First-principles data

* YPbO2Cl (space group I4mm): PBEsol unit-cell volume (Z = 2) 186.2 Å³
* NaZn2AlSe4 (space group Fmm2): PBEsol unit-cell volume 777.1 Å³, number of atoms in the cell 32
* HgMg4Se2Te3 (space group R3m): HSE06 unit-cell volume (hexagonal axes) 931.2 Å³, number of formula units Z 3
* Ti2FeB6 (space group R-3m): PBEsol unit-cell volume (hexagonal axes) 219.2 Å³, number of atoms in the cell 27